When NaBaPt2Pb4 [Amm2] is calculated with r2SCAN, the N(E_F) is 0.33 per eV per atom.

When weberite Ca₂Sb₂O₇ is calculated with r2SCAN, the frequency of the highest phonon mode is 856 cm-1, the first moment of the normalized phonon density of states is 366 cm-1, the Debye temperature from the mean phonon frequency is 702 K, the maximum phonon gap width Δω_max is 16 cm-1, the vibrational zero-point energy is 68.1 meV/atom and the constant-volume specific heat capacity at 298 K is 0.477 J/g·K.

When CsPuTe₂ [#166] is calculated with r2SCAN+rVV10, the m_n* parallel to the (001) plane is 6.5 m₀.

When Cl as an interstitial at the interface of Si0.5Ge0.5 on Si(001) (0.84×10¹⁴ per cm²) is calculated with r2SCAN (remark: the alloy is an ordered stand-in), the interface segregation energy E_seg with respect to bulk Si is -0.07 eV and the impurity segregation energy (interface minus bulk Si₀.₅Ge₀.₅) is -0.01 eV.

When CsBa₂PuO₆ [#14] is calculated with r2SCAN+U, the total magnetic moment per atom is 0.1 Bohr magnetons per atom.

We ran HSE06 on Ag₂SiTeO₆ [#146] and found that its computed E_g is 2.4 eV.

We ran r2SCAN on ZnInNO [#26] and found that its ρ_calc is 6.285 g/cc, its avg. NN distance r_NN is 2.037 Å, its a-axis lattice constant is 3.486 Å, its cell length b is 5.808 Å, its lattice constant c is 5.486 Å and its average nearest-neighbor distance at the 4-coordinate In site is 2.120 Å.

When Ti₆RuTe₂ [#189] is calculated with r2SCAN, the Fermi-level DOS including spin-orbit effects is 0.85 per eV per atom.

We ran HSE06 on Rb₂KAu₃Bi₂ [#166] (at 2 GPa) and found that its a-axis lattice constant is 6.319 Å, its lattice constant c is 21.94 Å, its ρ_calc is 8.004 g/cc and its avg. NN distance r_NN is 3.091 Å.

When TaPt5 [C2/m] is calculated with r2SCAN+rVV10, the average volume per atom is 15 Å³/atom.

We ran r2SCAN on YRuZn [Imma] and found that its fractional change in magnetic moment per fractional change in volume is 3.20 and its bulk modulus under hydrostatic loading is 118 GPa.

We ran PET-OMat-S (machine-learned potential) on CdZn₂SeTe₂(100) [#119] (6.4 Å film) and found that its γ_surf is 0.2 J m⁻².

We ran HSE06 on SrO₂ [#15] and found that its computed minimum direct band gap is 5.31 eV.

We ran SCAN on ScAl3B8 [P6/mmm] (remark: doubtful: it includes the strain energy of another functional's geometry) and found that its formation energy per atom is -0.2 eV/atom.

We ran r2SCAN+rVV10 on AgAlSe₂ [#115] and found that its root mean square atomic displacement (Ag, ∥ c, 298 K) is 0.152 Å, its Ag RMS displacement ⊥ c at 298 K is 0.216 Å, its root mean square atomic displacement (Al, ∥ c, 298 K) is 0.126 Å, its Al RMS displacement ⊥ c at 298 K is 0.118 Å, its root mean square atomic displacement (Se, ∥ c, 298 K) is 0.127 Å and its Se RMS displacement ⊥ c at 298 K is 0.134 Å.

We ran r2SCAN on Ti₂₀Si₁₂C [#10] and found that its Ti 3d electron count per atom (filled states) is 3.0, its occupied Ti 3d band centre relative to E_F is -1.70 eV, its Si 3p electron count per atom (filled states) is 3.2, its occupied Si 3p band centre relative to E_F is -3.01 eV, its C 2p electron count per atom (filled states) is 3.4 and its occupied C 2p band centre relative to E_F is -3.26 eV.

When K₂TiF₅(010) [#62] (outermost layer a half-occupied layer of K₂F, subsurface F) is calculated with r2SCAN+U, the outward relaxation of surface F atoms relative to the slab center is -0.05 Å.

When Na2Cu(NO3)4 [P21/c] is calculated with r2SCAN+U, the mean Bader atomic volume of sodium is 8.7 Å³, the mean Bader atomic volume of copper is 10.5 Å³, the mean Bader atomic volume of nitrogen is 5.7 Å³ and the mean Bader atomic volume of oxygen is 15.1 Å³.

We ran r2SCAN+rVV10 on xilingolite (Pb₃Bi₂S₆) and found that its elastic constant C11 is 74.0 GPa, its elastic constant C12 is 40.3 GPa, its elastic constant C13 is 39.5 GPa, its elastic constant C22 is 95.3 GPa, its elastic constant C23 is 28.8 GPa and its elastic constant C33 is 73.6 GPa.

We ran PBEsol on V₅CuC₂ [#71] and found that its lowest optical-branch frequency at the BZ center (negative for an imaginary mode) is 107.1 cm-1.

When SnSe₂ [#166] is calculated with vdW-DF3-opt1 (remark: without LO-TO splitting), the highest optical phonon frequency at Γ is 241 cm-1.

We ran EAM (force field) on FePt₆Ag [#123] and found that its isotropic shear modulus μ (Hill approximation) is 68.62 GPa, its Young's modulus (Voigt–Reuss–Hill average) is 189.4 GPa, its c11 is 336.3 GPa, its c12 is 239.5 GPa, its c13 is 229.2 GPa and its c33 is 301.6 GPa.

We ran r2SCAN+U on KAg₂FeV₂O₈ [#147] and found that its average on-site IFC (K) is 26 N/m, its average on-site IFC (Ag) is 59 N/m, its average on-site IFC (Fe) is 208 N/m, its average on-site IFC (V) is 735 N/m and its average on-site IFC (O) is 221 N/m.

We ran r2SCAN with HSE06 band edges on Ge on In's site in RuIn3 [P42/mnm] (site 4c at 0 0.5 0, in the growth that favours it most) (remark: further charges may be stable) and found that its defect formation energy ΔH_D,q (q = +1, E_F = E_V) is -0.10 eV and its defect formation energy ΔH_D,q (q = 0, E_F = E_V) is 0.46 eV.